First-principles data

| compound | symmetry | theory | remark | result |
|---|---|---|---|---|
| ScPt₆Sb (scandium platinum antimonide) | P4/mmm, no. 123 | r²SCAN | - | D(EF) 0.40 per eV per atom |
| Mo2SiGe | Amm2 | HSE | doubtful | average Fermi velocity 3.684 10⁵ m/s |
| Cmcm BaPd(010) on Pnma PtSi(011) | - | r²SCAN+rVV10 | - | work of separation per unit area 1.93 J m-2; d_min (film–substrate) 2.33 Å; Φ(BaPd) − Φ(PtSi) -2.90 eV |
| LaPdCu₄ intermetallic | P6̄m2, no. 187 | r²SCAN | - | ωp 4.33 eV; vF,rms 5.14 ×10⁵ m/s; ρ0 × λ 14.4 ×10⁻¹⁶ Ω m²; ħω_p,min 3.43 eV; ωp,max 5.72 eV; ρ0λ along the best axis 8.97 ×10⁻¹⁶ Ω m² |
| AuZn(100) on a hexagonal CdS(112̄0) substrate | - | r²SCAN+rVV10 | this method failed a lab check: work of separation | work of separation per unit area 1.11 J m-2 |
| Na₂Ca₄ZrNbSi₄O₁₇F | P2₁, no. 4 | r²SCAN | - | mean Na Bader volume 8.4 Å3; mean Ca Bader volume 12.0 Å3; mean Zr Bader volume 10.0 Å3; mean Nb Bader volume 9.3 Å3; mean Si Bader volume 2.8 Å3; mean O Bader volume 16.0 Å3 |
| Gd₁₄Cu₁₃AuO₄₂ (gadolinium copper gold oxide) | R3̄, no. 148 | r²SCAN | the magnetic order is undecided | net spin moment 0.00 Bohr magnetons per atom |
| Ra3Ir2H12 | P-3m1 | r²SCAN | - | VB1–VB2 splitting 0.00 eV |